Simulation summary

r2SCAN+U gives CaNiScO4 (C2/c) a unit-cell volume of 362.9 Å³ and a number of formula units Z of 4. vdW-DF3-opt1 gives Cs4AgI3 (Cmmm) a unit-cell volume (Z = 2) of 860.8 Å³. DFT (PBEsol) predicts that Ge2SeTe (Cm) has a unit-cell volume of 191.5 Å³ and a number of atoms in the cell of 8. DFT (r2SCAN) predicts that Th3Co2Ge7 (Cmmm) has a unit-cell volume of 462.5 Å³ and a number of formula units Z of 2. DFT (PBEsol) gives ordered Ge0.25Sn0.75 (I-42d) a unit-cell volume of 505.9 Å³ and a number of atoms in the cell of 16. PET-OMat-S+D3(BJ) (machine-learned potential) predicts that rhombohedral Bi2Se3 (R-3m) has a unit-cell volume (hexagonal axes, Z = 3) of 425.3 Å³. MACE-MPA-0+D3(BJ) (machine-learned potential) gives CdSb (Pbca) a unit-cell volume (Z = 8) of 460.5 Å³ and a volume per atom of 28.78 Å³. PET-OMat-S+D3(BJ) (machine-learned potential) predicts that AuInCl4 (R-3m) has a unit-cell volume (hexagonal axes) of 452.1 Å³ and a number of atoms in the cell of 18.